Calculated properties

compound & space group & system & functional & result \\
\hline
Na3LiCd4Al4P8 & P1 & neutral cadmium vacancy defect & r²SCAN & change of the net moment by a vacancy 0.00 μB \\
La4CoSn & C2/m & - & r²SCAN & net spin moment (with spin-orbit coupling) 0.49 μB per formula unit \\